Task: estimate the LDA result for high tridymite (SiO₂).
Answer: cell volume V 200.8 Å³, number of formula units Z 4 and volume per atom 16.73 Å³

Q: What does r2SCAN give for Rb2Na9LiO6 (P-4m2)?
A: The unit cell volume is 265.0 Å³ and the number of formula units Z is 1.

Task: estimate the r2SCAN result for Mn2Ru (Pnma).
Answer: unit cell volume (Z = 4) 165.8 Å³

Task: estimate the SevenNet-l3i5 (machine-learned potential) result for AgCuTl₂S₄ (I4̄2m, tetragonal).
Answer: cell volume V 394.8 Å³ and number of atoms in the cell 16

Task: estimate the MACE-MPA-0 (machine-learned potential) result for MgZn₂S₃ (P3m1, trigonal).
Answer: volume of the conventional unit cell (Z = 1) 127.3 Å³

Q: What does PET-OMat-S (machine-learned potential) give for antiperovskite Sc₃InN?
A: The volume of the unit cell is 89.47 Å³ and the number of formula units Z is 1.

Task: estimate the r2SCAN+rVV10 result for LaHCl₂ (P6₃/mmc, hexagonal).
Answer: cell volume 180.9 Å³, number of formula units Z 2 and volume per atom 22.61 Å³

Q: What does r2SCAN give for ScCuAl₄ (Cmcm, orthorhombic)?
A: The volume of the conventional unit cell (Z = 4) is 394.1 Å³ and the volume per atom is 16.42 Å³.

Task: estimate the r2SCAN result for Na₉Li₄Fe₃Zr₃Ti₅O₂₇ (P3, trigonal).
Answer: unit cell volume (Z = 1) 563.0 Å³ and volume per atom 11.04 Å³

Q: What does r2SCAN give for ThNiSn (F-43m)?
A: The volume of the unit cell is 282.5 Å³, the number of formula units Z is 4 and the volume per atom is 23.54 Å³.

Task: estimate the PBE result for zinc blende SiGe.
Answer: unit cell volume (8 atoms) 176.8 Å³

Q: What does r2SCAN give for Ge (Fm3̄m, cubic)?
A: The unit cell volume is 76.12 Å³ and the number of atoms in the cell is 4.